DFT results

CrMoO6Ti (P4_2nm) | r²SCAN+U and HSE06 (remark: signs depend on the cell's orientation) | piezoelectric strain coefficient (d15): 6.1 pC/N | piezoelectric strain coefficient (d31): -0.2 pC/N | piezoelectric strain coefficient (d33): 3.6 pC/N
TeS (P1) | r²SCAN+rVV10 and r²SCAN (remark: signs depend on the cell's orientation) | piezoelectric strain coefficient (d31): 7.6 pC/N | piezoelectric strain coefficient (d32): -7.4 pC/N | piezoelectric strain coefficient (d33): -0.2 pC/N | piezoelectric strain coefficient (d34): 6.1 pC/N | piezoelectric strain coefficient (d35): -16.0 pC/N | piezoelectric strain coefficient (d36): 3.0 pC/N
Ga2S2Se (Cc) | DFT-r2SCAN (remark: signs depend on the cell's orientation) | piezoelectric strain coefficient (d31): -1.2 pC/N | piezoelectric strain coefficient (d32): -4.6 pC/N | piezoelectric strain coefficient (d33): 3.1 pC/N | piezoelectric strain coefficient (d35): -1.8 pC/N
Cr2O6TiZn (R3) | r²SCAN+U and HSE06 (remark: signs depend on the cell's orientation) | piezoelectric strain coefficient (d11): -1.6 pC/N | piezoelectric strain coefficient (d14): 1.4 pC/N | piezoelectric strain coefficient (d15): -9.9 pC/N | piezoelectric strain coefficient (d22): -2.4 pC/N | piezoelectric strain coefficient (d31): -2.1 pC/N | piezoelectric strain coefficient (d33): 1.3 pC/N
BaCuO6Te (P312) | r²SCAN and HSE06 (remark: signs depend on the cell's orientation) | piezoelectric strain coefficient (d14): -9.4 pC/N | piezoelectric strain coefficient (d22): -6.4 pC/N
ordered In0.5Al0.5N (Pmc2_1) | DFT-r2SCAN (remark: signs depend on the cell's orientation) | piezoelectric strain coefficient (d15): 5.4 pC/N | piezoelectric strain coefficient (d24): 5.2 pC/N | piezoelectric strain coefficient (d31): 2.4 pC/N | piezoelectric strain coefficient (d32): 3.0 pC/N | piezoelectric strain coefficient (d33): -5.2 pC/N
B2Ca2GeO7 (P-42_1m) | DFT-r2SCAN (remark: signs depend on the cell's orientation) | piezoelectric strain coefficient (d14): -0.8 pC/N | piezoelectric strain coefficient (d36): -0.3 pC/N
Mn2TiSnO6 (R3) | r²SCAN+U and HSE06 (remark: signs depend on the cell's orientation) | piezoelectric strain coefficient (d11): 1.3 pC/N | piezoelectric strain coefficient (d14): 0.0 pC/N | piezoelectric strain coefficient (d15): 7.2 pC/N | piezoelectric strain coefficient (d22): 2.5 pC/N | piezoelectric strain coefficient (d31): -1.1 pC/N | piezoelectric strain coefficient (d33): 7.2 pC/N